DFT results

formula, symmetry, method, result
Y2NiIr, #38, DFT (r2SCAN), volume of the unit cell (Z = 2) 166.7 Å³
Pd4Ge, #2, DFT (r2SCAN), volume of the unit cell (10 atoms) 149.4 Å³
Mg3ReN4, #31, DFT (r2SCAN), volume of the unit cell (Z = 2) 205.8 Å³; volume per atom 12.86 Å³
CoNbS4, #187, PBE+D3(BJ), volume of the unit cell 102.6 Å³; number of formula units Z 1; volume per atom 17.10 Å³
CsRb2Mg2Cl7, #139, r²SCAN+rVV10, volume of the unit cell 652.3 Å³; number of atoms in the cell 24; volume per atom 27.18 Å³
Zn6SeSTe4, #21, DFT (PBE), volume of the unit cell 643.5 Å³; number of formula units Z 2; volume per atom 26.81 Å³
wurtzite InAs, #186, DFT (r2SCAN), volume of the unit cell (4 atoms) 114.0 Å³; volume per atom 28.49 Å³
Ti4C2As, #63, DFT (r2SCAN), volume of the unit cell (28 atoms) 359.5 Å³
La7Pd5In6Ge3, #174, DFT (r2SCAN), volume of the unit cell 518.3 Å³; number of atoms in the cell 21
EuMg6In2, #123, hybrid DFT (HSE06), volume of the unit cell (Z = 1) 232.3 Å³
IO2F, Cc, PET-OMat-S+D3(BJ) (machine-learned potential), volume of the unit cell 258.9 Å³; number of atoms in the cell 16
Hf2Zr7C6, P1, DFT (PBEsol), volume of the unit cell 226.5 Å³; number of formula units Z 1